Q: What does PBEsol+DMFT give for Zr6FeSn2 (P-62m)?
A: The maximum long-time d-shell magnetic moment in the paramagnetic phase is 0.296 Bohr magnetons, the largest instantaneous d-shell magnetic moment is 1.791 Bohr magnetons and the QP mass enhancement is 1.064.

Task: estimate the PBEsol+DMFT result for CrPt4Zn (P4/mmm) (remark: not the ground state).
Answer: maximum long-time d-shell magnetic moment in the paramagnetic phase 1.427 Bohr magnetons, largest instantaneous d-shell magnetic moment 2.484 Bohr magnetons and QP mass enhancement 2.005

Task: estimate the PBEsol+DMFT result for Cu2NiSiO4 (P2/m) (-0.8% axial strain in the [001] direction).
Answer: maximum long-time d-shell magnetic moment in the paramagnetic phase 1.868 Bohr magnetons and largest instantaneous d-shell magnetic moment 1.905 Bohr magnetons

Q: What does PBEsol+DMFT give for the (100) surface of Cs2NbCl4I2 (I4/mmm) (7.7 Å film)?
A: The maximum long-time d-shell magnetic moment in the paramagnetic phase is 0.951 Bohr magnetons and the largest instantaneous d-shell magnetic moment is 1.636 Bohr magnetons.

Q: What does PBEsol+DMFT give for TaPd7 (Fm-3m)?
A: The maximum long-time d-shell magnetic moment in the paramagnetic phase is 0.051 Bohr magnetons, the largest instantaneous d-shell magnetic moment is 0.719 Bohr magnetons and the QP mass enhancement is 1.063.

Q: What does PBEsol+DMFT give for Ba2TiMnSe6 (P-3m1) (remark: not the ground state)?
A: The maximum long-time d-shell magnetic moment in the paramagnetic phase is 3.159 Bohr magnetons and the largest instantaneous d-shell magnetic moment is 3.394 Bohr magnetons.

Task: estimate the PBEsol+DMFT result for the (100) face of HoPd2Si2 (I4/mmm) (4.1 Å thick).
Answer: maximum long-time d-shell magnetic moment in the paramagnetic phase 0.000 Bohr magnetons, largest instantaneous d-shell magnetic moment 0.731 Bohr magnetons and QP mass enhancement 1.008

Q: What does PBEsol+DMFT give for ordered Zr0.5Ti0.5SnSe (P4mm) (at a pressure of 4 GPa)?
A: The maximum long-time d-shell magnetic moment in the paramagnetic phase is 0.271 Bohr magnetons, the largest instantaneous d-shell magnetic moment is 1.623 Bohr magnetons and the QP mass enhancement is 1.200.

Q: What does PBEsol+DMFT give for Ti4Pt (R-3m)?
A: The maximum long-time d-shell magnetic moment in the paramagnetic phase is 0.259 Bohr magnetons, the largest instantaneous d-shell magnetic moment is 1.688 Bohr magnetons and the QP mass enhancement is 1.244.

Task: estimate the PBEsol+DMFT result for Hf2Mn3Ni (R-3m).
Answer: maximum long-time d-shell magnetic moment in the paramagnetic phase 0.404 Bohr magnetons, largest instantaneous d-shell magnetic moment 2.034 Bohr magnetons and QP mass enhancement 1.361

Q: What does PBEsol+DMFT give for NbS (niobium monosulfide) (P-6m2)?
A: The maximum long-time d-shell magnetic moment in the paramagnetic phase is 0.103 Bohr magnetons, the largest instantaneous d-shell magnetic moment is 1.719 Bohr magnetons and the QP mass enhancement is 1.121.

Task: estimate the PBEsol+DMFT result for PtPd2Se6 (C2/m).
Answer: maximum long-time d-shell magnetic moment in the paramagnetic phase 0.038 Bohr magnetons, largest instantaneous d-shell magnetic moment 0.951 Bohr magnetons and QP mass enhancement 1.029

Task: estimate the PBEsol+DMFT result for NbCo3 (Pmmn).
Answer: maximum long-time d-shell magnetic moment in the paramagnetic phase 0.353 Bohr magnetons, largest instantaneous d-shell magnetic moment 1.739 Bohr magnetons and QP mass enhancement 1.573

Task: estimate the PBEsol+DMFT result for MgTaRh2 (P4/mmm).
Answer: maximum long-time d-shell magnetic moment in the paramagnetic phase 0.053 Bohr magnetons, largest instantaneous d-shell magnetic moment 1.157 Bohr magnetons and QP mass enhancement 1.056

Q: What does PBEsol+DMFT give for Zr2Co3Ni3 (Pmmm)?
A: The maximum long-time d-shell magnetic moment in the paramagnetic phase is 0.474 Bohr magnetons, the largest instantaneous d-shell magnetic moment is 1.464 Bohr magnetons and the QP mass enhancement is 1.694.

Task: estimate the PBEsol+DMFT result for MnCoGe (I4mm).
Answer: maximum long-time d-shell magnetic moment in the paramagnetic phase 2.427 Bohr magnetons and largest instantaneous d-shell magnetic moment 2.905 Bohr magnetons